According to r2SCAN+U, ZnNiSnO(PO4)2 (Pnma) has a V_zz(Zn) of -2.42 ×10²¹ V/m², a η_Q(Zn) of 0.07, an absolute value of the nuclear quadrupole coupling constant of zinc of 7.14 MHz, a highest Zn NQR frequency of 2.14 MHz, a V_zz(Ni) of -4.50 ×10²¹ V/m² and a η_Q(Ni) of 0.60.
At the r²SCAN level, Cr₂Pd₈Ge (Immm) shows a V_zz(Cr) of -0.70 ×10²¹ V/m², a η_Q(Cr) of 0.16, an absolute value of the nuclear quadrupole coupling constant of chromium of 2.54 MHz, a highest Cr NQR frequency of 1.27 MHz, a V_zz(Ge) of 9.39 ×10²¹ V/m² and a η_Q(Ge) of 0.34.
According to r²SCAN, LaSeS (P4/nmm) has a V_zz(S) of -2.95 ×10²¹ V/m², a η_Q(S) of 0.00, an absolute value of the nuclear quadrupole coupling constant of sulfur of 4.95 MHz and a highest S NQR frequency of 2.47 MHz.
According to r²SCAN, CsLiSO₄ (Pnma) has a V_zz(Cs) of 4.77 ×10²¹ V/m², a η_Q(Cs) of 0.05, an absolute value of the nuclear quadrupole coupling constant of cesium of 0.396 MHz, a highest Cs NQR frequency of 0.085 MHz, a V_zz(Li) of 0.039 ×10²¹ V/m² and a η_Q(Li) of 0.73.